DFT results

At the r²SCAN level, Ca3BCNBr2 (Pnma) shows a computed VBM–CBM gap of 2.54 eV.
According to r²SCAN, orthorhombic W4Si3C (Fmm2, #42) has a computed VBM–CBM gap of 0.00 eV.
At the r²SCAN level, orthorhombic CuHgPdO4 (Imma, #74) shows a computed VBM–CBM gap of 0.37 eV.
According to r²SCAN, orthorhombic Cs2AgAuS2 (Ama2, #40) has a computed VBM–CBM gap of 0.28 eV.
At the HSE level, tetragonal Ca5GeSi2 (I4/mcm, #140) shows a computed VBM–CBM gap of 0.00 eV.
At the r2SCAN+rVV10 level, monoclinic C14H10N4S2 (P2_1/c, #14) shows a computed VBM–CBM gap of 2.25 eV.
According to rVV10, HgGa4Sb4Te (R3m) (+2% uniaxial strain along [11-20]) has a computed VBM–CBM gap of 0.00 eV.
According to r²SCAN, rhombohedral Y2Zn15Al2 (R-3m, #166) has a computed VBM–CBM gap of 0.00 eV.
At the HSE level, trigonal RbGaUCl6 (P-31c, #163) shows a computed VBM–CBM gap of 3.02 eV.
According to r²SCAN, triclinic CdP4O11 (P-1, #2) has a computed VBM–CBM gap of 5.26 eV.
At the r²SCAN level, NiPt6Ga (P4/mmm) shows a computed VBM–CBM gap of 0.00 eV.
According to r²SCAN, Y2Pd5Cu (Pbam) has a computed VBM–CBM gap of 0.00 eV.
At the HSE level, monoclinic BaCuBr3 (P2_1/c, #14) shows a computed VBM–CBM gap of 4.13 eV.
At the HSE level, cubic Ba2CrPuO6 (Fm-3m, #225) shows a computed VBM–CBM gap of 2.44 eV.
At the LC-ωPBE level, tetragonal CuFeSe2 (P-42m, #111) (r2SCAN-optimized structure) shows a computed VBM–CBM gap of 5.74 eV.
At the HSE level, orthorhombic CsRb2CaCl5 (Immm, #71) shows a computed VBM–CBM gap of 6.06 eV.
According to HSE, tetragonal PtSe (P4_2/mmc, #131) (cell parameters taken from PtS) has a computed VBM–CBM gap of 1.35 eV.
According to HSE, monoclinic TlBaVS4 (P2_1/m, #11) has a computed VBM–CBM gap of 2.44 eV.
At the HSE level, rhombohedral LaBiO3 (R3c, #161) shows a computed VBM–CBM gap of 4.39 eV.
According to r²SCAN, hexagonal LiTa3B8 (P6/mmm, #191) has a computed VBM–CBM gap of 0.00 eV.
At the HSE level, orthorhombic Y3InS6 (Pnnm, #58) shows a computed VBM–CBM gap of 1.86 eV.
According to LDA, orthorhombic ZrTiTa2V4Ge4 (Pmm2, #25) (SL with (m, n) = (1, 1)) has a computed VBM–CBM gap of 0.00 eV.
According to HSE, Cs2CdCl2F2 (I4/mmm) has a computed VBM–CBM gap of 5.35 eV.
According to HSE, triclinic Au2SeBr3 (P-1, #2) has a computed VBM–CBM gap of 0.77 eV.
At the HSE level, tetragonal Mg30NiTiO32 (P4/mmm, #123) shows a computed VBM–CBM gap of 2.21 eV.
According to HSE, monoclinic Na2Fe2NpO6 (Cm, #8) has a computed VBM–CBM gap of 2.04 eV.
At the HSE level, antifluorite K2S shows a computed VBM–CBM gap of 3.36 eV.
According to WC, monoclinic TeSe3O12 (P2, #3) (sheared by +3% between the [001] and [010] axes) has a computed VBM–CBM gap of 1.03 eV.
At the MN12-SX level, monoclinic C6H6N2OSe2 (P2_1, #4) shows a computed VBM–CBM gap of 2.01 eV.
According to HSE, monoclinic Ca6As2PCl3 (C2/m, #12) has a computed VBM–CBM gap of 2.11 eV.
According to r2SCAN+rVV10, Sc4O4S3 (Amm2) has a computed VBM–CBM gap of 1.93 eV.
According to HSE, CaTe2O5 (Pbcn) has a computed VBM–CBM gap of 3.90 eV.